We ran SOGGA on Cs2KPb2Cl8 (P-1, #2) (remark: doubtful: it includes the strain energy of another functional's geometry) and found that its formation energy is -1.41 eV/atom.

When SrSiN2 (C2/c, #15) is calculated with r2SCAN shifted to the HSE06 gap, the refractive index at long wavelengths is 2.11, the electronic permittivity is 4.46, the refractive index at 589 nm is 2.16, the birefringence at long wavelengths is 0.036, the birefringence at 589 nm is 0.041 and the Abbe number is 32.

We ran r2SCAN with HSE06 band edges on the interface between CoSi2 and Si(111), with segregated Ti (remark: this method failed its lab check) and found that its electron barrier is 0.42 eV and its hole barrier is 0.70 eV.

We ran r2SCAN meta-GGA on Nb5WC3N3 (P3m1) (-2.25% biaxial strain in the (10-10) plane, other dimensions held) and found that its density of states within about 0.4 eV of the Fermi level is 0.342 states/eV per atom, its energy relative to the unstrained cell is 30.18 meV/atom and its mean in-plane stress, positive in tension is -20.29 GPa.

When KPuO(AsO4) (C2/c, #15) is calculated with r2SCAN meta-GGA, the site moments (Pu) is 3.46 μB.

We ran r2SCAN meta-GGA on a (10-14) slab of BaSrO2 (R-3m, #166) and found that its surface semilocal ionisation energy is 3.60 eV and its surface semilocal electron affinity is 0.57 eV.

When Ba(NH3)(BH4)2 (Pnma) is calculated with r2SCAN shifted to the HSE06 gap, the onset of direct absorption at 1 per μm is 7.33 eV, the computed onset above band gap is 0.05 eV, the onset of direct absorption at 10 per μm is 7.64 eV, the direct absorption at 589 nm is 0.00 per μm and the efficiency of an ideal solar cell 0.5 μm thick by direct absorption is 0.0 %.

When TlAgPbF6 (P42nm, #102) is calculated with r2SCAN meta-GGA, the electrons per atom (filled shells, Tl 6s) is 0.7, the band centre from the valence band top (filled shells, Tl 6s) is -6.63 eV, the electrons per atom (filled shells, Tl 6p) is 0.5, the band centre from the valence band top (filled shells, Tl 6p) is -4.60 eV, the electrons per atom (filled shells, Ag 4d) is 9.9 and the band centre from the valence band top (filled shells, Ag 4d) is -0.75 eV.

When Rb3Mn2H9 (R-3c) is calculated with r2SCAN meta-GGA, the formation energy is -0.20 eV/atom.

When Y3Mg3RhCuGa (P-6) is calculated with r2SCAN meta-GGA, the mean Bader charge (Y) is 1.52 e, the mean Bader charge (Mg) is 1.30 e, the mean Bader charge (Rh) is -3.02 e, the mean Bader charge (Cu) is -3.03 e and the mean Bader charge (Ga) is -2.42 e.

When Ca2Ag5Al5 (Pmmm, #47) is calculated with r2SCAN meta-GGA, the bulk modulus is 80 GPa.

We ran r2SCAN+rVV10 on IrBi2 (P21/c) and found that its formation energy is -0.06 eV/atom.

We ran r2SCAN meta-GGA on Ca2Ir3PtSi4 (P-4m2, #115) and found that its states at the Fermi level is 0.56 per eV per atom.

When OsTe2 (Pnnm, #58) (at 600 kelvin) is calculated with r2SCAN meta-GGA, the median free path (heat carriers) is 41 nm, the median speed (heat carriers) is 2.4 km/s and the median lifetime (heat carriers) is 18 ps.

We ran r2SCAN meta-GGA on BaGa2Sn2 (I4/mmm) and found that its states at Fermi level with spin-orbit coupling is 0.32 per eV per atom.

We ran HSE06 hybrid DFT on a defect pair of boron on the silicon site and a silicon vacancy in 4H-SiC (remark: B_Si–v_Si can rearrange into a lower defect) and found that its transition level above valence band (-1/-2) is 1.78 eV, its transition level below conduction band (-1/-2) is 1.36 eV, its transition level above valence band (-2/-3) is 2.68 eV and its transition level below conduction band (-2/-3) is 0.46 eV.